Computed values

NbW (space group Amm2, No. 38), +0.8% uniaxial deformation along [001] by r2SCAN → distance from Nb to its farthest first-shell neighbor 3.299 Å, average lateral strain -0.315 %